Simulation summary

K2PuI4Cl2 (C2/m) by r²SCAN+rVV10 shifted to the HSE06 gap => long-wavelength limit of the optical refractive index n∞ 2.03, high-frequency relative permittivity 4.14, n(589 nm) 2.27, optical anisotropy Δn in the long-wavelength limit 0.197, optical anisotropy Δn (589 nm) 0.479, direct optical absorption onset E_onset at 1 μm⁻¹ 1.70 eV
C6H5N2NaO6 (C2) by r²SCAN+rVV10 shifted to the HSE06 gap => long-wavelength limit of the optical refractive index n∞ 1.93, high-frequency relative permittivity 3.73, n(589 nm) 2.12, optical anisotropy Δn in the long-wavelength limit 0.703, optical anisotropy Δn (589 nm) 0.994, direct optical absorption onset E_onset at 1 μm⁻¹ 2.73 eV
C8H4N4S2 (P21/c) by r²SCAN+rVV10 shifted to the HSE06 gap => long-wavelength limit of the optical refractive index n∞ 2.02, high-frequency relative permittivity 4.08, n(589 nm) 2.14, optical anisotropy Δn in the long-wavelength limit 0.506, optical anisotropy Δn (589 nm) 0.617, direct optical absorption onset E_onset at 1 μm⁻¹ 2.92 eV
SmCuPCl (R-3m) by r²SCAN+rVV10 shifted to the HSE06 gap => long-wavelength limit of the optical refractive index n∞ 2.99, high-frequency relative permittivity 8.91, n(589 nm) 3.53, optical anisotropy Δn in the long-wavelength limit 0.116, optical anisotropy Δn (589 nm) 0.060, direct optical absorption onset E_onset at 1 μm⁻¹ 1.84 eV
Rb2NdTbS4 (P2/m) by r²SCAN+rVV10 shifted to the HSE06 gap => long-wavelength limit of the optical refractive index n∞ 2.16, high-frequency relative permittivity 4.67, n(589 nm) 2.27, optical anisotropy Δn in the long-wavelength limit 0.100, optical anisotropy Δn (589 nm) 0.128, Abbe's number 14
Cs2RbAg3Sb2 (cesium rubidium silver antimonide) (R-3m) by r²SCAN+rVV10 shifted to the HSE06 gap => long-wavelength limit of the optical refractive index n∞ 2.71, high-frequency relative permittivity 7.35, n(589 nm) 3.46, optical anisotropy Δn in the long-wavelength limit 0.071, optical anisotropy Δn (589 nm) 0.107, direct optical absorption onset E_onset at 1 μm⁻¹ 2.24 eV
TlNpO2(CO3) (P63/mmc) by r²SCAN shifted to the HSE06 gap => long-wavelength limit of the optical refractive index n∞ 1.83, high-frequency relative permittivity 3.34, n(589 nm) 1.85, optical anisotropy Δn in the long-wavelength limit 0.133, optical anisotropy Δn (589 nm) 0.137, Abbe's number 53
Cs2BaPa2O7 (I4/mmm) by r²SCAN shifted to the HSE06 gap with spin–orbit coupling => long-wavelength limit of the optical refractive index n∞ 1.89, high-frequency relative permittivity 3.56, n(589 nm) 1.92, optical anisotropy Δn in the long-wavelength limit 0.047, optical anisotropy Δn (589 nm) 0.048, Abbe's number 40
NaCa2CrCl8 (P2/m) by r²SCAN+U+rVV10 shifted to the HSE06 gap => long-wavelength limit of the optical refractive index n∞ 1.76, high-frequency relative permittivity 3.09, n(589 nm) 1.79, optical anisotropy Δn in the long-wavelength limit 0.020, optical anisotropy Δn (589 nm) 0.020, Abbe's number 28
ZrTeS4 (P2/m) by r²SCAN+rVV10 shifted to the HSE06 gap => long-wavelength limit of the optical refractive index n∞ 3.45, high-frequency relative permittivity 11.9, n(589 nm) 4.62, optical anisotropy Δn in the long-wavelength limit 1.028, optical anisotropy Δn (589 nm) 2.027, direct optical absorption onset E_onset at 1 μm⁻¹ 1.65 eV
LaCr4Am3O12 (lanthanum chromium americium oxide) (Pm) by r²SCAN+U shifted to the HSE06 gap => long-wavelength limit of the optical refractive index n∞ 2.24, high-frequency relative permittivity 5.02, n(589 nm) 2.34, optical anisotropy Δn in the long-wavelength limit 0.044, optical anisotropy Δn (589 nm) 0.071, Abbe's number 12
Li2AgPbF8 (Cmmm) by r²SCAN shifted to the HSE06 gap => long-wavelength limit of the optical refractive index n∞ 1.63, high-frequency relative permittivity 2.67, n(589 nm) 1.70, optical anisotropy Δn in the long-wavelength limit 0.265, optical anisotropy Δn (589 nm) 0.381, Abbe's number 8.3
NbVO4 (C2) by r²SCAN+U shifted to the HSE06 gap => long-wavelength limit of the optical refractive index n∞ 2.39, high-frequency relative permittivity 5.69, n(589 nm) 2.61, optical anisotropy Δn in the long-wavelength limit 0.265, optical anisotropy Δn (589 nm) 0.490, direct optical absorption onset E_onset at 1 μm⁻¹ 1.13 eV
CoO2 (cobalt oxide) (C2/m) by r²SCAN+U+rVV10 shifted to the HSE06 gap => long-wavelength limit of the optical refractive index n∞ 2.85, high-frequency relative permittivity 8.15, n(589 nm) 3.21, optical anisotropy Δn in the long-wavelength limit 0.689, optical anisotropy Δn (589 nm) 0.868, direct optical absorption onset E_onset at 1 μm⁻¹ 2.77 eV
Ca2BiF (calcium bismuth fluoride) (P4/nmm) by r²SCAN shifted to the HSE06 gap with spin–orbit coupling => long-wavelength limit of the optical refractive index n∞ 2.73, high-frequency relative permittivity 7.48, n(589 nm) 3.12, optical anisotropy Δn in the long-wavelength limit 0.122, optical anisotropy Δn (589 nm) 0.165, direct optical absorption onset E_onset at 1 μm⁻¹ 1.56 eV
SrNiRuO6 (C2) by r²SCAN+U shifted to the HSE06 gap => long-wavelength limit of the optical refractive index n∞ 2.81, high-frequency relative permittivity 7.89, n(589 nm) 2.46, optical anisotropy Δn in the long-wavelength limit 0.443, optical anisotropy Δn (589 nm) 0.365, direct optical absorption onset E_onset at 1 μm⁻¹ 1.44 eV
InNb3(PO4)6 (R3) by r²SCAN shifted to the HSE06 gap => long-wavelength limit of the optical refractive index n∞ 1.77, high-frequency relative permittivity 3.14, n(589 nm) 1.81, optical anisotropy Δn in the long-wavelength limit 0.012, optical anisotropy Δn (589 nm) 0.013, Abbe's number 24
Cs3Pr2HoSe6 (cesium praseodymium holmium selenide) (C2/m) by r²SCAN+rVV10 shifted to the HSE06 gap => long-wavelength limit of the optical refractive index n∞ 2.28, high-frequency relative permittivity 5.22, n(589 nm) 2.44, optical anisotropy Δn in the long-wavelength limit 0.088, optical anisotropy Δn (589 nm) 0.127, Abbe's number 9.7
KAcTe2 (potassium actinium telluride) (R-3m) by r²SCAN shifted to the HSE06 gap with spin–orbit coupling => long-wavelength limit of the optical refractive index n∞ 2.34, high-frequency relative permittivity 5.46, n(589 nm) 2.56, optical anisotropy Δn in the long-wavelength limit 0.120, optical anisotropy Δn (589 nm) 0.188, direct optical absorption onset E_onset at 1 μm⁻¹ 2.70 eV
BiSe2 (bismuth selenide) (C2/m) by r²SCAN+rVV10 shifted to the HSE06 gap => long-wavelength limit of the optical refractive index n∞ 3.77, high-frequency relative permittivity 14.2, n(589 nm) 4.16, optical anisotropy Δn in the long-wavelength limit 0.413, optical anisotropy Δn (589 nm) 0.849, direct optical absorption onset E_onset at 1 μm⁻¹ 1.04 eV
K6PbO5 (potassium lead oxide) (I4mm) by r²SCAN shifted to the HSE06 gap => long-wavelength limit of the optical refractive index n∞ 1.82, high-frequency relative permittivity 3.31, n(589 nm) 1.89, optical anisotropy Δn in the long-wavelength limit 0.057, optical anisotropy Δn (589 nm) 0.072, Abbe's number 13
As2Se3 (C2/m) by r²SCAN+rVV10 shifted to the HSE06 gap => long-wavelength limit of the optical refractive index n∞ 4.19, high-frequency relative permittivity 17.6, n(589 nm) 4.95, optical anisotropy Δn in the long-wavelength limit 0.832, optical anisotropy Δn (589 nm) 1.288, direct optical absorption onset E_onset at 1 μm⁻¹ 1.14 eV [lab value: As2Se3 (amorphous): refractive index = 2.893 (at 1153 nm); As2Se3 (phase not stated): electronic permittivity = 10.5 (along a, 300 K)]
Na2Li2NiTeO6 (C2) by r²SCAN+U shifted to the HSE06 gap => long-wavelength limit of the optical refractive index n∞ 1.79, high-frequency relative permittivity 3.21, n(589 nm) 1.82, optical anisotropy Δn in the long-wavelength limit 0.041, optical anisotropy Δn (589 nm) 0.047, Abbe's number 40
Na2CuAs (sodium copper arsenide) (Cmcm) by r²SCAN shifted to the HSE06 gap => long-wavelength limit of the optical refractive index n∞ 2.98, high-frequency relative permittivity 8.87, optical anisotropy Δn in the long-wavelength limit 0.832, optical anisotropy Δn (589 nm) 1.636, direct optical absorption onset E_onset at 1 μm⁻¹ 1.63 eV
RbScGeCl6 (P312) by r²SCAN+rVV10 shifted to the HSE06 gap => long-wavelength limit of the optical refractive index n∞ 1.81, high-frequency relative permittivity 3.29, n(589 nm) 1.87, optical anisotropy Δn in the long-wavelength limit 0.069, optical anisotropy Δn (589 nm) 0.089, Abbe's number 21
PaHCl6 (P-1) by r²SCAN+rVV10 shifted to the HSE06 gap => long-wavelength limit of the optical refractive index n∞ 1.84, high-frequency relative permittivity 3.40, n(589 nm) 1.89, optical anisotropy Δn in the long-wavelength limit 0.195, optical anisotropy Δn (589 nm) 0.214, Abbe's number 25
KPdPSe4 (I4/mcm) by r²SCAN+rVV10 shifted to the HSE06 gap => long-wavelength limit of the optical refractive index n∞ 2.35, high-frequency relative permittivity 5.53, n(589 nm) 2.57, optical anisotropy Δn in the long-wavelength limit 0.539, optical anisotropy Δn (589 nm) 0.758, direct optical absorption onset E_onset at 1 μm⁻¹ 2.79 eV
Ca2HgAsP (Cmc21) by r²SCAN shifted to the HSE06 gap => long-wavelength limit of the optical refractive index n∞ 3.20, high-frequency relative permittivity 10.3, n(589 nm) 3.77, optical anisotropy Δn in the long-wavelength limit 0.201, optical anisotropy Δn (589 nm) 0.140, direct optical absorption onset E_onset at 1 μm⁻¹ 1.36 eV
K2Np3O8(SeO3)2 (P-1) by r²SCAN shifted to the HSE06 gap => long-wavelength limit of the optical refractive index n∞ 1.84, high-frequency relative permittivity 3.37, n(589 nm) 1.88, optical anisotropy Δn in the long-wavelength limit 0.101, optical anisotropy Δn (589 nm) 0.111, Abbe's number 25
Rb2SrPa2O7 (rubidium strontium protactinium oxide) (I4/mmm) by r²SCAN shifted to the HSE06 gap => long-wavelength limit of the optical refractive index n∞ 1.84, high-frequency relative permittivity 3.39, n(589 nm) 1.87, optical anisotropy Δn in the long-wavelength limit 0.058, optical anisotropy Δn (589 nm) 0.060, Abbe's number 40
ThP2O6F2 (P-3m1) by r²SCAN+rVV10 shifted to the HSE06 gap => long-wavelength limit of the optical refractive index n∞ 1.62, high-frequency relative permittivity 2.64, n(589 nm) 1.64, optical anisotropy Δn in the long-wavelength limit 0.069, optical anisotropy Δn (589 nm) 0.074, Abbe's number 66
ZnIn2TeS3 (P1) by r²SCAN+rVV10 shifted to the HSE06 gap => long-wavelength limit of the optical refractive index n∞ 2.53, high-frequency relative permittivity 6.39, n(589 nm) 2.80, optical anisotropy Δn in the long-wavelength limit 0.050, optical anisotropy Δn (589 nm) 0.147, direct optical absorption onset E_onset at 1 μm⁻¹ 2.15 eV